First-principles data

HSE06 predicts that rhombohedral CdZnRbBO3Cl2 [R3, no. 146] (under 0.5 GPa pressure) has a calculated band gap of 4.76 eV.
HSE06 predicts that rhombohedral ZrTl3Sb3S8 [R-3m, no. 166] has a calculated band gap of 0.87 eV.
SOGGA predicts that hexagonal HNiOCl [P6_3mc, no. 186] has a calculated band gap of 0.73 eV.
HSE06 predicts that monoclinic CdTi2Br4 [C2/m, no. 12] has a calculated band gap of 0.00 eV.
HSE06 gives AgCoCl4 [P2/c] a calculated band gap of 1.29 eV.
r2SCAN gives brownmillerite In2Sr2O5 [Ima2, no. 46] a calculated band gap of 1.47 eV.
HSE06 predicts that monoclinic InRbSb [C2/m, no. 12] has a calculated band gap of 0.46 eV.
r2SCAN gives VW [R-3m] (4 + 4 superlattice) a calculated band gap of 0.00 eV.
r2SCAN predicts that orthorhombic AlNiY [Pnma, no. 62] has a calculated band gap of 0.00 eV.
HSE06 gives a configurationally random alloy of Cd0.733Sr0.267CN2 [R-3m, no. 166] a calculated band gap of 3.80 eV.
HSE06 predicts that monoclinic RhCa2SrO6 [P2_1/c, no. 14] has a calculated band gap of 1.53 eV.
r2SCAN gives orthorhombic InYSr [Pnma, no. 62] a calculated band gap of 0.07 eV.